DFT results

Within DFT-r2SCAN, LaScAu4 in P4/mmm is found to have a shear modulus G of 33.1 GPa, a Young's modulus (Y) of 89.7 GPa, a Poisson ratio (ν) of 0.35, a density ρ of 12.8 g/cm³, a bulk modulus of 101 GPa and an A_U of 0.63.
Within r²SCAN+rVV10 with HSE06 band edges, F on Bi's site in Ca2BiF in P21/c (remark: further charges may be stable) is found to have a no. of unpaired electrons for defect charge +2 of 0.00, a no. of unpaired electrons for defect charge +1 of 1 and a no. of unpaired electrons for defect charge 0 of 0.00.
Within DFT-PBEsol, KTl3I4 in Cmmm (remark: doubtful) is found to have an electron effective mass of 0.29 m0.
the (131) Ca3IrN surface in Cmcm was studied in DFT-r2SCAN, where its vacuum work function equals 2.48 eV.
C8H10N4O5 in P-1 was studied in r²SCAN+rVV10, where its elastic stiffness C11 equals 31.5 GPa, its elastic stiffness C12 equals 14.0 GPa, its elastic stiffness C13 equals 20.6 GPa, its elastic stiffness C22 equals 21.3 GPa, its elastic stiffness C23 equals 14.0 GPa and its elastic stiffness C33 equals 45.2 GPa.
Mg4HgPbSe4Te2 in Cm (+1.5% biaxial strain in the (010) plane) was studied in DFT (LDA), where its hole conductivity effective mass (directional harmonic mean) equals 0.786 m0.
A Mn atom occupying a Zn lattice site in Cd2ZnTe2Se in Cmc2_1 was studied in r²SCAN+rVV10 with HSE06 band edges (remark: further charges may be stable), where its no. of unpaired electrons for defect charge 0 equals 5.
Within DFT-r2SCAN, ScMoB4 in Immm is found to have an elastic stiffness C44 of 229 GPa, an elastic stiffness C55 of 226 GPa and an elastic stiffness C66 of 257 GPa.